formula  theory  remark  valence offset (film less substrate) [eV]  conduction offset (film less substrate) [eV]
Fm-3m HfO2(111) on P-3m1 Ge2Sb2Te5(0001)  r2SCAN+rVV10 with HSE06 band edges  -  -2.79  2.31
C(110) (Fd-3m)/SrIn<sub>2</sub>P<sub>2</sub>(0001) (P6<sub>3</sub>/mmc) heterojunction  r2SCAN+rVV10 with HSE06 band edges  -  -1.76  2.54
Fm-3m KF(100) on Pmc21 AlGaN2(100) [wurtzite (11-20)]  r2SCAN+rVV10 with HSE06 band edges  -  -6.31  -2.30
Fm-3m RbF(100) on P21/c Ba2Bi2O5(100)  r2SCAN+rVV10 with HSE06 band edges  -  -3.04  1.97
P3121 Te(10-10) on P-4m2 AlInAs2(001) [zincblende (100)]  r2SCAN+rVV10 with HSE06 band edges  -  0.46  -0.53
SiO<sub>2</sub>(001) (I-42d)/ZnGeAs<sub>2</sub>(100) (I-42d) heterojunction  r2SCAN+rVV10 with HSE06 band edges  -  -4.21  2.59
YNbO<sub>4</sub>(010) (C2/c)/CaMg<sub>2</sub>As<sub>2</sub>(0001) (P-3m1) heterojunction  r2SCAN+rVV10 with HSE06 band edges  -  -4.74  -1.40
Pa-3 MgTe2(100) on P63mc CdS(11-20)  r2SCAN+rVV10 with HSE06 band edges  -  1.05  0.60
P-3m1 Pr2O2S(01-11) on Fm-3m NaCl(100)  r2SCAN+rVV10 with HSE06 band edges  4f levels left out  2.04  -0.773
R-3m Ba3P2O8(0001) on P63mc AlN(11-20)  r2SCAN+rVV10 with HSE06 band edges  -  -1.77  -0.35
P42/mnm MgF2(100) on P212121 Ag2GeO3(011)  r2SCAN+rVV10 with HSE06 band edges  -  -3.76  4.63
LaNbO<sub>4</sub>(110) (C2/c)/Ba<sub>2</sub>OTe(001) (P4/nmm) heterojunction  r2SCAN+rVV10 with HSE06 band edges  -  -2.23  0.62
I4/mmm Ba2HfS4(110) on Fd-3m La2Zr2O7(110)  r2SCAN+rVV10 with HSE06 band edges  -  1.50  -2.43
SrTiO<sub>3</sub>(110) (Pm-3m)/Mg<sub>2</sub>Sn(110) (Fm-3m) heterojunction  r2SCAN+rVV10 with HSE06 band edges  -  -3.48  -0.183
P4mm BaTiO3(110) on F-43m AlAs(110)  r2SCAN+rVV10 with HSE06 band edges  -  -3.21  -1.91
Ta<sub>2</sub>O<sub>5</sub>(100) (C2/c)/AlN(11-20) (P6<sub>3</sub>mc) heterojunction  r2SCAN+rVV10 with HSE06 band edges  -  -0.64  -1.60
MgO<sub>2</sub>H<sub>2</sub>(0001) (P-3m1)/CdS(111)A (F-43m) heterojunction  r2SCAN+rVV10 with HSE06 band edges  -  0.990  5.42
R-3m MgB9N(0001) on R-3c FeBO3(0001)  r2SCAN+rVV10 with HSE06 band edges  -  1.86  0.480
P-3m1 La2O2Se(01-11) on R-3m Ca2PI(10-14)  r2SCAN+rVV10 with HSE06 band edges  -  -0.986  -0.0494
RuP<sub>2</sub>(101) (Pnnm)/CuAlO<sub>2</sub>(10-10) (P6<sub>3</sub>/mmc) heterojunction, coincidence cell 2  r2SCAN+rVV10 with HSE06 band edges  -  1.33  -1.13
ZnSnSb<sub>2</sub>(110) (I-42d)/InGaSb<sub>2</sub>(100) (P-4m2) [zincblende (110)] heterojunction  r2SCAN+rVV10 with HSE06 band edges  not checked against measurements  -0.01  0.24
Pnma Sb2S3(100) on I-4 ZnIn2Se4(100)  r2SCAN+rVV10 with HSE06 band edges  -  0.96  0.93
B<sub>6</sub>As(01-12) (R-3m)/CuGaS<sub>2</sub>(101) (I-42d) heterojunction  r2SCAN+rVV10 with HSE06 band edges  -  -0.407  0.801
TlSe(100) (I4/mcm)/TlInSe<sub>2</sub>(100) (I4/mcm) heterojunction, coincidence cell 2  r2SCAN+rVV10 with HSE06 band edges  -  0.228  -0.198
P63mc CdBr2(0001) [4H polytype] on F-43m GaAs(111)B  r2SCAN+rVV10 with HSE06 band edges  -  -3.68  -1.10
LiRhO<sub>2</sub>(0001) (R-3m)/HfO<sub>2</sub>(111) (Fm-3m) heterojunction  r2SCAN+rVV10 with HSE06 band edges  -  3.61  1.56
SrIn<sub>2</sub>P<sub>2</sub>(0001) (P6<sub>3</sub>/mmc)/MoTe<sub>2</sub>(0001) (P6<sub>3</sub>/mmc) heterojunction  r2SCAN+rVV10 with HSE06 band edges  -  0.58  0.37
AlN(11-20) (P6<sub>3</sub>mc)/KHoS<sub>2</sub>(10-14) (R-3m) heterojunction  r2SCAN+rVV10 with HSE06 band edges  4f levels left out  -0.55  1.92
CuAlTe<sub>2</sub>(001) (I-42d)/Sr<sub>4</sub>P<sub>2</sub>O(110) (I4/mmm) heterojunction  r2SCAN+rVV10 with HSE06 band edges  -  -0.751  -0.546
TiO<sub>2</sub>(100) (P4<sub>2</sub>/mnm)/CuRhO<sub>2</sub>(01-12) (R-3m) heterojunction  r2SCAN+rVV10 with HSE06 band edges  -  -1.60  -0.52
Sr<sub>3</sub>BiN(110) (Pm-3m)/CuI(110) (F-43m) heterojunction  r2SCAN+rVV10 with HSE06 band edges  -  1.48  -0.347
MoO<sub>3</sub>(100) (Pnma)/AlP(110) (F-43m) heterojunction  r2SCAN+rVV10 with HSE06 band edges  -  -2.02  -1.09